| Crystal | Space group | Method | Result |
|---|---|---|---|
| Ir2RhSc4 | R-3m | r2SCAN | plasma energy 3.7 eV; root mean square Fermi speed 0.41 ×10⁶ m/s; states of both spins at Fermi level 0.59 per eV per atom; electron phonon coupling lambda 0.28; transport electron phonon coupling 0.28; phonon energy below which half of the transport coupling lies 17 meV |
| CuGeTi | Pnma | r2SCAN | plasma energy 2.5 eV; root mean square Fermi speed 0.24 ×10⁶ m/s; coupling weighted logarithmic mean phonon energy 19 meV; coupling weighted root mean square phonon energy 22 meV; lambda times mean square phonon energy 150 meV²; phonon energy below which half of lambda lies 20 meV |
| tetratin triphosphide (Sn4P3) | R-3m | PBEsol + spin-orbit coupling | plasma energy 5.0 eV; root mean square Fermi speed 0.87 ×10⁶ m/s; states of both spins at Fermi level 0.29 per eV per atom; electron phonon coupling lambda 0.43; transport electron phonon coupling 0.42; phonon energy below which half of the transport coupling lies 23 meV |
| CoGa5Ti | P4/mmm | r2SCAN | plasma energy 4.8 eV; root mean square Fermi speed 0.60 ×10⁶ m/s; coupling weighted logarithmic mean phonon energy 17 meV; coupling weighted root mean square phonon energy 20 meV; lambda times mean square phonon energy 160 meV²; phonon energy below which half of lambda lies 18 meV |
| Ga10NiPr3 | Pmmm | r2SCAN | plasma energy (a) 4.1 eV; plasma energy (b) 4.1 eV; plasma energy (c) 2.1 eV |
| anti-CdI2-type Ti2O | P-3m1 | r2SCAN | plasma energy 3.8 eV; root mean square Fermi speed 0.47 ×10⁶ m/s; states of both spins at Fermi level 0.31 per eV per atom; electron phonon coupling lambda 0.24; transport electron phonon coupling 0.28; phonon energy below which half of the transport coupling lies 34 meV |
| AlDy | Pbcm | r2SCAN | plasma energy 2.3 eV; root mean square Fermi speed 0.30 ×10⁶ m/s; coupling weighted logarithmic mean phonon energy 13 meV; coupling weighted root mean square phonon energy 18 meV; lambda times mean square phonon energy 100 meV²; phonon energy below which half of lambda lies 12 meV |
| GaIr4MgSc2 | P4/mmm | r2SCAN | plasma energy 5.4 eV; root mean square Fermi speed 0.73 ×10⁶ m/s; states of both spins at Fermi level 0.32 per eV per atom; electron phonon coupling lambda 0.15; transport electron phonon coupling 0.15; phonon energy below which half of the transport coupling lies 14 meV |
| Nb3Ga2 | P4/mbm | r2SCAN | plasma energy 3.7 eV; root mean square Fermi speed 0.49 ×10⁶ m/s; coupling weighted logarithmic mean phonon energy 19 meV; coupling weighted root mean square phonon energy 22 meV; lambda times mean square phonon energy 110 meV²; phonon energy below which half of lambda lies 19 meV |
| ErRh2Si2 | I4/mmm | r2SCAN | plasma energy (a) 3.8 eV; plasma energy (c) 5.4 eV |
| BPd2 | Pnnm | r2SCAN | plasma energy (a) 6.0 eV; plasma energy (b) 7.0 eV; plasma energy (c) 4.1 eV |
| CaCo2P2 | I4/mmm | PBEsol | plasma energy (carriers by spin, majority) 3.0 eV; states at Fermi level (carriers by spin, majority) 0.34 per eV per atom; electron phonon coupling lambda (carriers by spin, majority) 0.42; transport electron phonon coupling (carriers by spin, majority) 0.44; plasma energy (carriers by spin, minority) 2.6 eV; states at Fermi level (carriers by spin, minority) 0.18 per eV per atom |
| alpha-MgPd3 | I4/mmm | r2SCAN | plasma energy 4.3 eV; root mean square Fermi speed 0.31 ×10⁶ m/s; coupling weighted logarithmic mean phonon energy 12 meV; coupling weighted root mean square phonon energy 14 meV; lambda times mean square phonon energy 75 meV²; phonon energy below which half of lambda lies 12 meV |
| Nd2Ni7P4 | Pmn21 | PBEsol | plasma energy (a) 2.2 eV; plasma energy (b) 1.6 eV; plasma energy (c) 2.1 eV |
| AsGeLa2Ni2 | P-6m2 | r2SCAN | plasma energy 2.9 eV; root mean square Fermi speed 0.38 ×10⁶ m/s; coupling weighted logarithmic mean phonon energy 13 meV; coupling weighted root mean square phonon energy 16 meV; lambda times mean square phonon energy 87 meV²; phonon energy below which half of lambda lies 14 meV |
| ordered Hf0.125Ti0.875N | Fm-3m | r2SCAN | plasma energy 7.0 eV; root mean square Fermi speed 0.67 ×10⁶ m/s; coupling weighted logarithmic mean phonon energy 31 meV; coupling weighted root mean square phonon energy 39 meV; lambda times mean square phonon energy 1200 meV²; phonon energy below which half of lambda lies 28 meV |
| CaIn | Pm-3m | r2SCAN | plasma energy 6.4 eV; root mean square Fermi speed 1.02 ×10⁶ m/s; states of both spins at Fermi level 0.42 per eV per atom; electron phonon coupling lambda 0.56; transport electron phonon coupling 0.75; phonon energy below which half of the transport coupling lies 5.0 meV |
| fluorite-type purple plague | - | PBEsol + spin-orbit coupling | plasma energy 7.0 eV; root mean square Fermi speed 1.05 ×10⁶ m/s; coupling weighted logarithmic mean phonon energy 19 meV; coupling weighted root mean square phonon energy 27 meV; lambda times mean square phonon energy 230 meV²; phonon energy below which half of lambda lies 29 meV |
| CaPtSi3 | I4mm | r2SCAN | plasma energy 4.8 eV; root mean square Fermi speed 0.76 ×10⁶ m/s; coupling weighted logarithmic mean phonon energy 20 meV; coupling weighted root mean square phonon energy 27 meV; lambda times mean square phonon energy 370 meV²; phonon energy below which half of lambda lies 20 meV |
| Ag2Si2Y | I4/mmm | r2SCAN | plasma energy (a) 4.5 eV; plasma energy (c) 4.2 eV |
| YCuSb2 | P4/nmm | PBEsol + spin-orbit coupling | plasma energy (a) 5.7 eV; plasma energy (c) 2.8 eV |
| C2TaTi | P4/mmm | r2SCAN | plasma energy 6.4 eV; root mean square Fermi speed 0.78 ×10⁶ m/s; coupling weighted logarithmic mean phonon energy 34 meV; coupling weighted root mean square phonon energy 48 meV; lambda times mean square phonon energy 1200 meV²; phonon energy below which half of lambda lies 33 meV |
| NbNiP2 | Pnma | r2SCAN | plasma energy 2.7 eV; root mean square Fermi speed 0.37 ×10⁶ m/s; coupling weighted logarithmic mean phonon energy 25 meV; coupling weighted root mean square phonon energy 30 meV; lambda times mean square phonon energy 260 meV²; phonon energy below which half of lambda lies 24 meV |
| Ca3Ir4Ge4 | I-43m | PBEsol + spin-orbit coupling | plasma energy 2.0 eV; root mean square Fermi speed 0.20 ×10⁶ m/s; coupling weighted logarithmic mean phonon energy 12 meV; coupling weighted root mean square phonon energy 17 meV; lambda times mean square phonon energy 190 meV²; phonon energy below which half of lambda lies 14 meV |